Computed values

NbTi2Se6 (niobium titanium selenide) (R-3, #148); r2SCAN+D3(BJ); density: 5.604 g/cm³; mean distance to the nearest neighbour: 2.556 Å; lattice constant a: 6.085 Å; lattice constant c: 18.36 Å; mean distance from the Nb site to its 6 nearest neighbours: 2.585 Å
Ba-Mg-In-Al compound Ba2MgIn3Al4 (P-4m2, #115); r²SCAN; density: 4.70 g/cm³
Fe8O15H6 (Pm, #6); r2SCAN+U+rVV10; density: 4.41 g/cm³; energy above competing phases: 28 meV/atom
SmNaGeO4 (Pnma, #62); r²SCAN; density: 5.07 g/cm³; energy above competing phases: -23 meV/atom [lab value: SmNaGeO4 (Pna21): density = 5.13 g/cm³ (single crystal, X-ray density, X-ray diffraction)]
Mn3Ni (I4/mmm); revTPSS; density: 8.43 g/cm³; states at Fermi level: 0.76 per eV per atom
ordered In0.2Al0.8Sb (I-4, #82); r²SCAN; density: 4.530 g/cm³; mean distance to the nearest neighbour: 2.689 Å; lattice constant a: 9.876 Å; lattice constant c: 6.250 Å; mean distance from the In site to its 4 nearest neighbours: 2.825 Å
SnHgAg2Te2S2 (C2, #5); r²SCAN; density: 6.11 g/cm³; energy above competing phases: 50 meV/atom; cohesive energy: 2.71 eV/atom
Mg-Nb-Ir-Zn compound MgNbIrZn (F-43m, #216); r²SCAN; density: 9.964 g/cm³; mean distance to the nearest neighbour: 2.727 Å; lattice constant a: 6.298 Å; mean distance from the Nb site to its 8 nearest neighbours: 2.727 Å
V8WGe (vanadium tungsten germanide) (R-3m, #166), without spin polarization; r²SCAN; density: 8.16 g/cm³; cohesive energy: 5.06 eV/atom; states at Fermi level: 0.964 per eV per atom
Ba3VO6 (barium vanadium oxide) (Cmc21, #36); r²SCAN; density: 4.69 g/cm³; energy above competing phases: 99 meV/atom; cohesive energy: 5.59 eV/atom
Li2GeV2O8 (P-4, #81); r²SCAN; density: 2.92 g/cm³; energy above competing phases: 70 meV/atom; cohesive energy: 5.30 eV/atom
Ge2SiP4 (Pnma, #62); r2SCAN+rVV10; density: 3.30 g/cm³; energy above competing phases: 34 meV/atom; cohesive energy: 3.93 eV/atom
MgCdFe4O8 (R3m); r2SCAN+U; density: 5.15 g/cm³; energy above competing phases: 41 meV/atom
MgFe2RuO6 (magnesium iron ruthenium oxide) (R3, #146); r²SCAN; density: 5.42 g/cm³; energy above competing phases: 82 meV/atom; cohesive energy: 5.17 eV/atom
Ga2S3 (Cmc21); r2SCAN+rVV10; density: 3.63 g/cm³; energy above competing phases: 11 meV/atom; cohesive energy: 3.86 eV/atom [lab value: Ga2S3 (Cc): cohesive energy = 3.92 eV per atom (heats of formation); Ga2S3 (α, monoclinic, Cc): density = 3.74 g/cm³]
TiCoSi (titanium cobalt silicide) (Pnma, #62), without spin polarization; r²SCAN; density: 5.84 g/cm³; cohesive energy: 5.45 eV/atom; states at Fermi level: 0.784 per eV per atom